Simulation summary

* Heusler GaTiNi2 (Fm-3m, no. 225), neutral Ga vacancy, gallium chemical potential at its upper limit: DFT (r2SCAN) (remark: ends as Ni on Ga's site beside a vacancy of Ni) formation enthalpy 1.68 eV
* Al8PAs5Sb2 (Cm, no. 8), neutral As vacancy (site 4 of 5), 32-atom cell, μ_i = μ_i(pure element): DFT (PBEsol) formation enthalpy 3.47 eV
* Ag3Zn3Al2 (C2/m), neutral Al-on-Ag antisite (14-fold site), 32-atom cell, from the pure elements: r²SCAN+rVV10 formation enthalpy 0.41 eV
* β-Hg, neutral interstitial C, 32-atom cell, μ_i = μ_i(pure element): PET-OMat-S (machine-learned potential) (remark: doubtful: it relaxed to a cell whose proportions differ from the given one's by over 8%) formation enthalpy 4.52 eV
* HfPtTe4 (P-3m1), neutral Hf-on-Te antisite (next to 3 Hf), 24-atom cell, from the pure elements: hybrid DFT (HSE06) (remark: doubtful: it includes the strain energy of another functional's geometry) formation enthalpy 4.36 eV
* Al3GaIn4N8 (Pm, no. 6), neutral In vacancy (site 4 of 4), 32-atom cell, μ_i = μ_i(pure element): r²SCAN+rVV10 (remark: doubtful: it includes the strain energy of another functional's geometry) formation enthalpy 6.34 eV
* CrV5 (P63/mmc, no. 194), neutral vanadium vacancy (16-fold site), V-rich limit, 36-atom supercell: PET-MAD-S 1.6 (machine-learned potential) formation enthalpy 4.62 eV
* TiZr4HfN6 (Pm, no. 6), neutral N vacancy (next to 2 Hf, 1 Ti and 3 Zr), 24-atom cell, μ_i = μ_i(pure element): AM05 (remark: doubtful: it includes the strain energy of another functional's geometry) formation enthalpy 3.64 eV
* RuCaBa2O6 (I4/m, no. 87), neutral Ba vacancy, 30-atom cell, μ_i = μ_i(pure element): MACE-MPA-0 (machine-learned potential) (remark: not the ground state) formation enthalpy 6.88 eV
* Ga3InN2As2 (Pm, no. 6), neutral In antisite on the As site (next to 3 Ga and 1 In), 32-atom cell, μ_i = μ_i(pure element): r²SCAN+SOC (remark: doubtful: it includes the strain energy of another functional's geometry) formation enthalpy 2.36 eV
* Al4Zn7Cd3Se15 (P1, no. 1), neutral Cd vacancy, cadmium chemical potential at its upper limit: DFT (r2SCAN) formation enthalpy 0.63 eV
* AlMgON (Pca21, no. 29), neutral O vacancy, oxygen chemical potential at its upper limit: DFT (r2SCAN) formation enthalpy 6.96 eV